At the DFT (r2SCAN) level, YHf2Pd9 [P4/mmm] shows an unscreened Drude plasma frequency ħω_p of 3.50 eV, a minimum Drude plasma frequency over polarization directions of 3.39 eV, an energy of the lowest-lying plasmon of 9.74 eV, a solar absorptivity of the opaque material of 48 %, a luminous transmittance T_lum for a 10 nm thin film of 10 % and a spectral width of the indefinite-permittivity range of 0.00 eV.
At the r²SCAN+rVV10 level, FeRbS2 [Immm] shows a CBM effective mass of 6.60 m_0.
At the r²SCAN with the coupling to phonons level, ScZrH6 [Pm-3] (spin-orbit: if heavy) shows a Sommerfeld coefficient γ (r2SCAN, SOC-corrected where applicable) of 5.99 mJ/(mol K²).
At the hybrid DFT (HSE06) level, rock-salt scandium monoselenide (under biaxial strain of -1% in the (001) plane) shows an electronic density of states near the Fermi level (within about 0.2 eV) of 0.469 states/eV per atom, a mean carrier speed at the Fermi energy of 8.461 10⁵ m/s, a strain energy of 3.073 meV per atom and a ⟨σ∥⟩ (tension positive) of -2.534 GPa.
According to r²SCAN+rVV10, a film of cubic Ti2C(100) on cubic LuS(100) has an interface separation energy of 1.72 J m-2, a closest atomic contact across the interface of 2.36 angstrom and a work function difference (Ti2C minus LuS) of 1.57 eV.
According to DFT (r2SCAN), AgSSe2SrY [Cmcm] (at a temperature of 600 K) has a lattice thermal conductivity (κl) along [100] of 1.1 W m⁻¹ K⁻¹, a κL,b of 0.56 W m⁻¹ K⁻¹ and a phonon thermal conductivity parallel to c of 0.71 W m⁻¹ K⁻¹.
At the r²SCAN with HSE06's shift level, non-crystalline S-As-Ge-Te (29 at.% As, 15 at.% Ge and 10 at.% Te, balance S) (remark: a learned potential made the glass) shows an optical constant n at 1550 nm of 2.638.
According to DFT (r2SCAN), nine-layer rhombohedral barium ruthenate has an E_form of -2.0 eV/atom.
According to DFT (LDA), C6H6N2OS2 [P21] (remark: doubtful: it includes the strain energy of another functional's geometry) has an E_form of -0.2 eV/atom.
According to DFT (r2SCAN), NiPd3Cu4 [P4/mmm] has a mean imaginary part of the interband dielectric function from 800 to 2500 nm of 35.
At the DFT (LDA) level, ordered Cd0.5Hg0.5S [P-4m2] (at a pressure of 8 GPa) shows a computed band-gap energy of 0.3 eV.
At the DFT (r2SCAN) level, Sr(NH2)2 [I41/amd] shows an effective mass of electrons in the (001) plane of 0.49 m_0 and an electron effective mass along c of 0.44 m_0.